According to r²SCAN+rVV10 shifted to the HSE06 gap, Sr4BiPI2 [P2/m] has an index of refraction along b at a wavelength of 589 nm of 2.74, an index of refraction at 589 nm for light polarized perpendicular to the ab-plane of 2.80 and an a-axis refractive index at 589 nm of 3.02. According to r2SCAN, Ni₉Sc₅Si₇ [#174] has a reflectivity (450 nm) of 48 %, a reflectivity (550 nm) of 52 %, a reflectivity (633 nm) of 53 % and a reflectivity (650 nm) of 53 %. At the r²SCAN+rVV10 level, SnIn₂SbTe₄ [#10] shows a 5s-projected electron count per In site in the occupied bands of 1.6, an occupied In 5s band centre relative to EF of -4.37 eV, a 5p-projected electron count per In site in the occupied bands of 1.5, a 5s-projected electron count per Sn site in the occupied bands of 1.8, an occupied Sn 5s band centre relative to EF of -6.35 eV and a 5p-projected electron count per Sn site in the occupied bands of 2.0. At the r2SCAN level, CaSr₂O₃ [#164] shows a largest phonon frequency in the Brillouin zone of 505 cm-1, an ωLO,max at Γ of 505 cm-1, a DOS-weighted average phonon frequency ωav of 243 cm-1, a Debye temperature ΘD based on the mean phonon frequency ⟨ω⟩ of 466 K, a widest gap in the phonon density of states of 0 cm-1 and a zero-point energy (ZPE) of 45.2 meV atom⁻¹. At the a learned potential, on slabs that it relaxed and DFT didn't level, ordered Hf₀.₅Ti₁.₅Sb [#107] shows a Wulff-averaged surface energy from slabs optimized by a machine learning interatomic potential without DFT relaxation of 1.61 J m⁻², a surface area share of the dominant form in the equilibrium morphology (slabs relaxed by ML potential, not DFT) of 47 %, a Wulff shape flatness (MLIP-relaxed slabs, no DFT relaxation) of 1.073, an equilibrium morphology elongation (slabs optimised with an ML potential, not with DFT) of 1 and a Wulff shape sphericity (MLIP-relaxed slabs, no DFT relaxation) of 0.93. At the HSE06 level, TbYO₄ [#8] (remark: 4f levels left out) shows a theoretical Eg (direct) of 5.87 eV. At the vdW-DF-cx level, ordered Cd₀.₂Zn₀.₈Te [#160] shows an electron effective mass m* of 0.07 m₀. At the r2SCAN level, U₂CoC₂H [#71] shows a theoretical E_gap with SO coupling of 0.00 eV.